Calculated properties

tetragonal Nb<sub>4</sub>VC<sub>4</sub> (space group I4/m)
functional: PBEsol+DMFT
γ<sub>el</sub>: 11.511 mJ/(mol K²)

orthorhombic TaMoAuAl<sub>5</sub> (space group Pmm2)
functional: PBEsol+DMFT
γ<sub>el</sub>: 5.496 mJ/(mol K²)

trigonal InAuNiSn (space group P3m1)
functional: PBEsol+DMFT
γ<sub>el</sub>: 5.616 mJ/(mol K²)

FeCo3 (space group P-3m1)
functional: PBEsol+DMFT
γ<sub>el</sub>: 42.08 mJ/(mol K²)

hexagonal W<sub>2</sub>Fe<sub>3</sub>P (space group P6<sub>3</sub>/mmc), (10-10) face, 4.1 Å film
functional: PBEsol+DMFT
γ<sub>el</sub>: 84.06 mJ/(mol K²)

monoclinic Ti<sub>2</sub>MoTe<sub>6</sub> (space group C2/m)
functional: PBEsol+DMFT
γ<sub>el</sub>: 28.107 mJ/(mol K²)

orthorhombic Ba<sub>2</sub>Mn<sub>2</sub>FeCoP<sub>4</sub> (space group C222), at 6 GPa
functional: PBEsol+DMFT
γ<sub>el</sub>: 21.49 mJ/(mol K²)

monoclinic AgCu<sub>2</sub>S<sub>2</sub>O<sub>10</sub> (space group C2/m), at 7.5 GPa
functional: PBEsol+DMFT
γ<sub>el</sub>: 1092.6 mJ/(mol K²)

monoclinic Rh<sub>2</sub>FeSe<sub>6</sub> (space group C2/m)
functional: PBEsol+DMFT
γ<sub>el</sub>: 4.716 mJ/(mol K²)

HfCr2AlC2 (space group P63/mmc)
functional: PBEsol+DMFT
γ<sub>el</sub>: 35.142 mJ/(mol K²)

tetragonal Ti<sub>4</sub>Al<sub>5</sub> (space group I4/mmm)
functional: PBEsol+DMFT
γ<sub>el</sub>: 22.365 mJ/(mol K²)

tetragonal Sr<sub>2</sub>RhFeSi<sub>2</sub> (space group P-4m2)
functional: PBEsol+DMFT
γ<sub>el</sub>: 16.326 mJ/(mol K²)

orthorhombic TaRuCoAl (space group Pmmm)
functional: PBEsol+DMFT
γ<sub>el</sub>: 14.384 mJ/(mol K²)

tetragonal MoGaAs (space group P4/nmm)
functional: PBEsol+DMFT
γ<sub>el</sub>: 0.723 mJ/(mol K²)

V2Al3 (space group C2/m)
functional: PBEsol+DMFT
γ<sub>el</sub>: 5.560 mJ/(mol K²)

Hf3TiP4 (space group P3m1)
functional: PBEsol+DMFT
γ<sub>el</sub>: 5.416 mJ/(mol K²)

cubic In<sub>4</sub>Co<sub>4</sub>BiSb<sub>3</sub> (space group P-43m), +2% uniaxial strain along [110], other dimensions held
functional: PBEsol+DMFT
γ<sub>el</sub>: 17.36 mJ/(mol K²)

tetragonal Ir<sub>5</sub>CoAl<sub>4</sub> (space group P4/mmm), (110) face, 4.2 Å film
functional: PBEsol+DMFT
γ<sub>el</sub>: 92.79 mJ/(mol K²)

TmCo2Ge2 (space group I4/mmm, no. 139), (100) surface, 3.9-Å-thick slab
functional: PBEsol+DMFT
γ<sub>el</sub>: 13.920 mJ/(mol K²)

tetragonal RuCu<sub>8</sub> (space group I4/mmm)
functional: PBEsol+DMFT
γ<sub>el</sub>: 17.415 mJ/(mol K²)

hexagonal nickel monoboride (NiB) (space group P6<sub>3</sub>/mmc)
functional: PBEsol+DMFT
γ<sub>el</sub>: 2.428 mJ/(mol K²)

NbPt3S8 (space group P-3m1), +2.4% biaxial strain in the (0001) plane
functional: PBEsol+DMFT
γ<sub>el</sub>: 8.98 mJ/(mol K²)

hexagonal niobium monoselenide (NbSe) (space group P-6m2)
functional: PBEsol+DMFT
γ<sub>el</sub>: 4.352 mJ/(mol K²)

Ti5Co4Pt (space group P4/mmm)
functional: PBEsol+DMFT
γ<sub>el</sub>: 45.10 mJ/(mol K²)

tetragonal AgCo<sub>4</sub> (space group I4/m), -3% biaxial strain in the (001) plane
functional: PBEsol+DMFT
γ<sub>el</sub>: 100.60 mJ/(mol K²)

rhombohedral CoCu (space group R-3m)
functional: PBEsol+DMFT
γ<sub>el</sub>: 16.434 mJ/(mol K²)

orthorhombic Mg<sub>3</sub>HfTi<sub>2</sub>Ag<sub>6</sub> (space group Cmmm)
functional: PBEsol+DMFT
γ<sub>el</sub>: 40.55 mJ/(mol K²)

rhombohedral MoW<sub>6</sub>Al (space group R-3m)
functional: PBEsol+DMFT
γ<sub>el</sub>: 10.096 mJ/(mol K²)

rhombohedral Ru<sub>3</sub>PtAl<sub>4</sub> (space group R-3m), (11-20) face, 4.2 Å film
functional: PBEsol+DMFT
γ<sub>el</sub>: 31.488 mJ/(mol K²)

VPtPdCu (space group F-43m)
functional: PBEsol+DMFT
γ<sub>el</sub>: 18.348 mJ/(mol K²)

BaRhPdSb2 (space group P4/nmm)
functional: PBEsol+DMFT
γ<sub>el</sub>: 6.650 mJ/(mol K²)

VPdS2 (space group P-6m2), (11-20) surface, 7.7 Å film
functional: PBEsol+DMFT
γ<sub>el</sub>: 9.956 mJ/(mol K²)